Simulation summary

With r²SCAN, we obtain for Na3Nb3O6(BO3)2 [P31m] a volume of the unit cell of 259.2 Å³ and a number of atoms in the cell of 20. With LDA, we obtain for 4H-ZnS [P63mc] a volume of the unit cell of 152.3 Å³ and a number of atoms in the cell of 8. With revTPSS, we obtain for TaNbN2 [P-6m2] a volume of the unit cell of 43.25 Å³, a number of formula units Z of 1 and a volume per atom of 10.81 Å³. With SevenNet-0 (machine-learned potential), we obtain for Hf6VZn5 [Cmmm] a volume of the unit cell (Z = 2) of 430.4 Å³. Calculations on In4BAs4Sb [R3m] with r²SCAN yield a volume of the unit cell (hexagonal axes, Z = 3) of 795.1 Å³. With GGA-PBEsol, we obtain for Co2GaGe2 [P-3m1] a volume of the unit cell (Z = 1) of 66.80 Å³. Calculations on NiSi16N31 [R3] with r²SCAN yield a volume of the unit cell (hexagonal axes, 144 atoms) of 1081 Å³ and a volume per atom of 7.510 Å³. With r²SCAN+U, we obtain for Sm2NiPtO6 [P21/c] a volume of the unit cell (Z = 2) of 237.6 Å³ and a volume per atom of 11.88 Å³.